Simulation summary

DFT-r2SCAN run on Y5Ge4 in Cmce finished: wavelength (dip in reflectance) = 390 nm, reflectance (dip in reflectance) = 38 %
DFT-r2SCAN run on ScPd2Zn2 in C2/m, No. 12 finished: wavelength (dip in reflectance) = 410 nm, reflectance (dip in reflectance) = 39 %
DFT-r2SCAN run on TaRuRhCu in F-43m finished: wavelength (dip in reflectance) = 620 nm, reflectance (dip in reflectance) = 50 %
DFT-r2SCAN run on Y2Al in I4/mmm, No. 139 finished: wavelength (dip in reflectance) = 420 nm, reflectance (dip in reflectance) = 43 %
DFT-r2SCAN run on Ca3Pt3Al8 in C2/m, No. 12 finished: wavelength (dip in reflectance) = 420 nm, reflectance (dip in reflectance) = 47 %
DFT-r2SCAN run on CaAu5 in F-43m, No. 216 finished: wavelength (dip in reflectance) = 520 nm, reflectance (dip in reflectance) = 52 %
DFT-r2SCAN run on La2Pt4AlSn3 in P-4m2, No. 115 finished: wavelength (dip in reflectance) = 400 nm, reflectance (dip in reflectance) = 33 %
DFT-r2SCAN run on Cu2BSe3 in Cmc2_1, No. 36 finished: wavelength (dip in reflectance) = 670 nm, reflectance (dip in reflectance) = 6 %
DFT-r2SCAN run on BaAu5In in R-3m finished: wavelength (dip in reflectance) = 390 nm, reflectance (dip in reflectance) = 44 %
DFT-r2SCAN run on Ag8Te2S in C2/m, No. 12 finished: wavelength (dip in reflectance) = 630 nm, reflectance (dip in reflectance) = 33 %
DFT-r2SCAN run on Y6C2Te3S in C2/m, No. 12 finished: wavelength (dip in reflectance) = 430 nm, reflectance (dip in reflectance) = 28 %
DFT-r2SCAN run on CaAu2Ge in Pnma, No. 62 finished: wavelength (dip in reflectance) = 600 nm, reflectance (dip in reflectance) = 42 %
DFT-r2SCAN run on CaAu2Al3 in C2/m, No. 12 finished: wavelength (dip in reflectance) = 450 nm, reflectance (dip in reflectance) = 46 %
DFT-r2SCAN run on L21 Cu2TiIn finished: wavelength (dip in reflectance) = 520 nm, reflectance (dip in reflectance) = 34 %
DFT-r2SCAN run on V5W4Rh in P4/mmm, No. 123 finished: wavelength (dip in reflectance) = 520 nm, reflectance (dip in reflectance) = 53 %
DFT-r2SCAN run on WGaAl4 in P6_322, No. 182 finished: wavelength (dip in reflectance) = 430 nm, reflectance (dip in reflectance) = 56 %
DFT-r2SCAN run on Hf2AlN MAX phase in P63/mmc finished: wavelength (dip in reflectance) = 580 nm, reflectance (dip in reflectance) = 45 %
DFT-r2SCAN run on NbVCrRu in P4mm, No. 99 finished: wavelength (dip in reflectance) = 460 nm, reflectance (dip in reflectance) = 57 %
DFT-r2SCAN run on Mn3Co in Cmcm, No. 63 finished: wavelength (dip in reflectance) = 740 nm, reflectance (dip in reflectance) = 52 %
DFT-r2SCAN run on SrZnIn in C2/m finished: wavelength (dip in reflectance) = 450 nm, reflectance (dip in reflectance) = 52 %
DFT-r2SCAN run on Sc2Mg2InGa in P-6m2 finished: wavelength (dip in reflectance) = 500 nm, reflectance (dip in reflectance) = 39 %
r²SCAN+U run on Sr2ZnFeO6 in Fm-3m, No. 225 finished: wavelength (dip in reflectance) = 420 nm, reflectance (dip in reflectance) = 21 %
DFT-r2SCAN run on LaGaGe in Cc, No. 9 finished: wavelength (dip in reflectance) = 550 nm, reflectance (dip in reflectance) = 44 %
DFT-r2SCAN run on Mg4NiBi2 in I4/mcm, No. 140 finished: wavelength (dip in reflectance) = 400 nm, reflectance (dip in reflectance) = 55 %
DFT-r2SCAN run on TiCo5 in Cmmm, No. 65 finished: wavelength (dip in reflectance) = 600 nm, reflectance (dip in reflectance) = 58 %
DFT-r2SCAN run on La6Mg22Al in Fm-3m, No. 225 finished: wavelength (dip in reflectance) = 460 nm, reflectance (dip in reflectance) = 59 %
DFT-r2SCAN run on BaCd in Pm-3m, No. 221 finished: wavelength (dip in reflectance) = 680 nm, reflectance (dip in reflectance) = 47 %
DFT-r2SCAN run on YMgAg4Al2 in R-3m finished: wavelength (dip in reflectance) = 520 nm, reflectance (dip in reflectance) = 47 %
DFT-r2SCAN run on BaAu3Al2 in Cmcm, No. 63 finished: wavelength (dip in reflectance) = 470 nm, reflectance (dip in reflectance) = 48 %
DFT-r2SCAN run on TiV2Mo in P4/mmm, No. 123 finished: wavelength (dip in reflectance) = 420 nm, reflectance (dip in reflectance) = 54 %
r²SCAN+rVV10 run on PdTi2Se6 in C2/m, No. 12 finished: wavelength (dip in reflectance) = 590 nm, reflectance (dip in reflectance) = 36 %
DFT-r2SCAN run on WPd2Au in P4/mmm finished: wavelength (dip in reflectance) = 520 nm, reflectance (dip in reflectance) = 51 %